r2SCAN run on PdCu2Ga3 intermetallic (space group Pmc2_1) finished: bulk modulus B = 114 GPa
r²SCAN+U run on V12O29 (space group P-1) finished: bulk modulus B = 78 GPa
PBEsol run on hafnium molybdenum platinum silicide Hf2MoPtSi2 (space group Pmn2_1) finished: bulk modulus B = 197 GPa
r2SCAN run on titanium molybdenum zinc carbide Ti5Mo2Zn2C6 (space group R-3m) finished: bulk modulus B = 213 GPa
r2SCAN run on thallium niobium fluoride TlNbF6 (space group Fm-3m) finished: bulk modulus B = 15 GPa
MACE-MPA-0 (machine-learned potential) run on strontium ruthenium zinc oxide Sr2RuZnO6 (space group C2/m) finished: bulk modulus B = 125 GPa
PBEsol run on silver copper titanium sulfide Ag2Cu2TiS4 (space group I-42m) finished: bulk modulus B = 73 GPa
r2SCAN run on ordered Mg0.5Zn2.5Ag2 (space group P4/mmm) finished: bulk modulus B = 92 GPa
r2SCAN run on Zr2NiGa3 (space group Cm) finished: bulk modulus B = 133 GPa
HSE06 run on MgScCu4 (space group F-43m) finished: bulk modulus B = 97 GPa
r2SCAN run on NaCaP (space group F-43m) finished: bulk modulus B = 40 GPa
r2SCAN run on ZnAl4As4Se (space group Pmn2_1) finished: bulk modulus B = 73 GPa